Calculated properties

## Cl7 Cs1 Sn2 Tl2 [No. 44]
r2SCAN+rVV10 results
electron density of states mass: 3.0 m_e
effective density of conduction states at 300 K: 1.3e+20 per cm³
distance to the next conduction band: 0.00 eV
hole mass: 0.61 m_e
hole density of states mass: 2.2 m_e
effective density of valence states at 300 K: 8e+19 per cm³

## Ag1 B1 F6 Pd1 [No. 1]
r²SCAN results
electron density of states mass: 17 m_e
effective density of conduction states at 300 K: 1.8e+21 per cm³
distance to the next conduction band: 2.19 eV
hole mass: 6.3 m_e
hole density of states mass: 11 m_e
effective density of valence states at 300 K: 9.7e+20 per cm³

## Hf2 N2 O1 [No. 1]
r²SCAN results
electron density of states mass: 0.75 m_e
effective density of conduction states at 300 K: 1.6e+19 per cm³
distance to the next conduction band: 0.51 eV
hole mass: 1.3 m_e
hole density of states mass: 1.4 m_e
effective density of valence states at 300 K: 4e+19 per cm³

## IrAsSe [P213]
r²SCAN results
electron density of states mass: 0.97 m_e
effective density of conduction states at 300 K: 2.4e+19 per cm³
distance to the next conduction band: 0.30 eV
hole mass: 0.52 m_e
hole density of states mass: 2.8 m_e
effective density of valence states at 300 K: 1.2e+20 per cm³

## Cs3K3CaBr8 [R-3m]
r2SCAN+rVV10 results
electron density of states mass: 0.43 m_e
effective density of conduction states at 300 K: 7e+18 per cm³
distance to the next conduction band: 0.62 eV
hole mass: 6.6 m_e
hole density of states mass: 9.7 m_e
effective density of valence states at 300 K: 7.6e+20 per cm³

## dilithium hexafluorozirconate (Li₂ZrF₆) [No. 14]
r²SCAN results
electron density of states mass: 13 m_e
effective density of conduction states at 300 K: 1.2e+21 per cm³
distance to the next conduction band: 0.00 eV
hole mass: 9.8 m_e
hole density of states mass: 11 m_e
effective density of valence states at 300 K: 9.3e+20 per cm³

## C13H12N2O [P-1]
r2SCAN+rVV10 results
electron density of states mass: 5.4 m_e
effective density of conduction states at 300 K: 3.2e+20 per cm³
distance to the next conduction band: 0.06 eV
hole mass: 20 m_e
hole density of states mass: 11 m_e
effective density of valence states at 300 K: 9.7e+20 per cm³

## C₈H₆Br₂HgN₄ [No. 14]
r2SCAN+rVV10 results
electron density of states mass: 6.6 m_e
effective density of conduction states at 300 K: 4.2e+20 per cm³
distance to the next conduction band: 0.00 eV
hole mass: 1.5 m_e
hole density of states mass: 1.5 m_e
effective density of valence states at 300 K: 4.8e+19 per cm³

## Cd1 Cl6 Sr2 [No. 14]
r2SCAN+rVV10 results
electron density of states mass: 0.57 m_e
effective density of conduction states at 300 K: 1.1e+19 per cm³
distance to the next conduction band: 0.59 eV
hole mass: 4.3 m_e
hole density of states mass: 9.6 m_e
effective density of valence states at 300 K: 7.4e+20 per cm³

## BaLaO2Cl [P4mm]
r2SCAN+rVV10 results
electron density of states mass: 0.57 m_e
effective density of conduction states at 300 K: 1.1e+19 per cm³
distance to the next conduction band: 1.74 eV
hole mass: 4.7 m_e
hole density of states mass: 11 m_e
effective density of valence states at 300 K: 8.8e+20 per cm³

## CsAgCo2Cl8 [P1]
r2SCAN+U+rVV10 results
electron density of states mass: 11 m_e
effective density of conduction states at 300 K: 9e+20 per cm³
distance to the next conduction band of its spin: 0.07 eV
hole mass: 10 m_e
hole density of states mass: 9.5 m_e
effective density of valence states at 300 K: 7.4e+20 per cm³

## Be1 Eu1 H4 [No. 62]
r²SCAN results
electron density of states mass: 1.3 m_e
effective density of conduction states at 300 K: 3.9e+19 per cm³
distance to the next conduction band of its spin: 0.00 eV
distance to the conduction bottom of the other spin: 0.28 eV
hole mass: 17 m_e
hole density of states mass: 17 m_e

## Cs3 Ga1 S8 U3 [No. 166]
r2SCAN+rVV10 results
electron density of states mass: 12 m_e
effective density of conduction states at 300 K: 1.1e+21 per cm³
distance to the next conduction band of its spin: 0.00 eV
distance to the conduction bottom of the other spin: 0.86 eV
hole mass: 1.5 m_e
hole density of states mass: 3.5 m_e

## Bi4 O18 Sr2 Ti5 [No. 1]
r²SCAN results
electron density of states mass: 1.2 m_e
effective density of conduction states at 300 K: 3.3e+19 per cm³
distance to the next conduction band: 0.18 eV
hole mass: 4.6 m_e
hole density of states mass: 3.3 m_e
effective density of valence states at 300 K: 1.5e+20 per cm³

## Cl3 Ni1 Tl1 [No. 194]
r2SCAN+U results
electron density of states mass: 4.9 m_e
effective density of conduction states at 300 K: 2.7e+20 per cm³
distance to the next conduction band of its spin: 0.00 eV
hole mass: 3.6 m_e
hole density of states mass: 7.5 m_e
effective density of valence states at 300 K: 5.1e+20 per cm³

## CrBe2 [P63/mmc]
r²SCAN results
electron density of states mass: 6.9 m_e
effective density of conduction states at 300 K: 4.5e+20 per cm³
distance to the next conduction band of its spin: 0.00 eV
hole mass: 1.4 m_e
hole density of states mass: 4.0 m_e
effective density of valence states at 300 K: 2e+20 per cm³

## K2 Mn1 S8 Zr3 [No. 160]
r2SCAN+rVV10 results
electron density of states mass: 2.1 m_e
effective density of conduction states at 300 K: 7.6e+19 per cm³
distance to the next conduction band of its spin: 0.00 eV
hole mass: 2.3 m_e
hole density of states mass: 4.9 m_e
effective density of valence states at 300 K: 2.8e+20 per cm³

## Ac2 Na1 O6 Os1 [No. 14]
r²SCAN results
electron density of states mass: 3.9 m_e
effective density of conduction states at 300 K: 1.9e+20 per cm³
distance to the next conduction band of its spin: 0.07 eV
hole mass: 4.1 m_e
hole density of states mass: 4.6 m_e
effective density of valence states at 300 K: 2.4e+20 per cm³

## Ni1 O6 Pt2 Zn1 [No. 65]
r2SCAN+U results
electron density of states mass: 7.5 m_e
effective density of conduction states at 300 K: 5.1e+20 per cm³
distance to the next conduction band: 0.04 eV
hole mass: 1.2 m_e
hole density of states mass: 1.2 m_e
effective density of valence states at 300 K: 3.2e+19 per cm³

## Bi2 F2 Rb2 S3 [No. 12]
r2SCAN+rVV10 results
electron density of states mass: 1.1 m_e
effective density of conduction states at 300 K: 2.9e+19 per cm³
distance to the next conduction band: 0.82 eV
hole mass: 1.0 m_e
hole density of states mass: 1.7 m_e
effective density of valence states at 300 K: 5.4e+19 per cm³

## cubic sodium metatantalate [No. 221]
r²SCAN results
electron density of states mass: 2.1 m_e
effective density of conduction states at 300 K: 7.7e+19 per cm³
distance to the next conduction band: 0.00 eV
hole mass: 1.9 m_e
hole density of states mass: 9.2 m_e
effective density of valence states at 300 K: 7e+20 per cm³

## C₂₀H₂₄BrNO₃ [No. 1]
r2SCAN+rVV10 results
electron density of states mass: 5.2 m_e
effective density of conduction states at 300 K: 3e+20 per cm³
distance to the next conduction band: 0.32 eV
hole mass: 5.2 m_e
hole density of states mass: 8.4 m_e
effective density of valence states at 300 K: 6.1e+20 per cm³

## K2BaI4 [C2/m]
r2SCAN+rVV10 results
electron density of states mass: 1.1 m_e
effective density of conduction states at 300 K: 3.1e+19 per cm³
distance to the next conduction band: 0.88 eV
hole mass: 3.6 m_e
hole density of states mass: 8.1 m_e
effective density of valence states at 300 K: 5.8e+20 per cm³

## B2 Mn1 O6 Zr1 [No. 148]
r2SCAN+U results
electron density of states mass: 8.8 m_e
effective density of conduction states at 300 K: 6.5e+20 per cm³
distance to the next conduction band of its spin: 0.03 eV
hole mass: 3.8 m_e
hole density of states mass: 5.3 m_e
effective density of valence states at 300 K: 3.1e+20 per cm³